trigonal Cd2STe (space group P3m1, trigonal) was studied in PBEsol, where its cell volume V equals 351.4 Å³ and its number of formula units Z equals 3. orthorhombic NaAgSb2 (space group Pna21, orthorhombic) was studied in HSE06, where its conventional cell volume (16 atoms) equals 449.3 Å³. Within r²SCAN, orthorhombic Rb2Pd3S4 (space group Fmmm, orthorhombic) is found to have a cell volume V of 900.0 Å³ and a number of atoms in the cell of 36. monoclinic niobia (Nb2O5) (space group C2/m, monoclinic) was studied in PBEsol, where its unit-cell volume (Z = 2) equals 245.5 Å³. Within r2SCAN+SOC, HfInN2 (space group P4/mmm) is found to have a unit cell volume of 49.64 Å³ and a number of formula units Z of 1. Within r²SCAN, SrLa7Cu4Sn4O24 (space group Pm) is found to have a unit cell volume of 515.2 Å³ and a number of atoms in the cell of 40. Within r²SCAN, rhombohedral LiLaTe2 (space group R-3m, rhombohedral) is found to have a cell volume (hexagonal axes, 12 atoms) of 385.3 Å³. Within r2SCAN+rVV10, Bi5O7I (space group Ibca) is found to have a unit cell volume (104 atoms) of 1991 Å³. Within PBEsol, LaSnSbO6 (space group P-31m) is found to have a unit cell volume (18 atoms) of 259.7 Å³. Within PBEsol, fergusonite yttrium niobate (space group C2/c, monoclinic) is found to have a unit cell volume (24 atoms) of 289.9 Å³ and a volume per atom of 12.08 Å³. Within SCAN+rVV10, tetragonal La3Ga2 (space group I4/mmm, tetragonal) is found to have a cell volume of 275.8 Å³ and a number of formula units Z of 2. pyrite-type silicon diarsenide (space group Pa-3, cubic) was studied in r²SCAN, where its cell volume V (Z = 4) equals 222.0 Å³.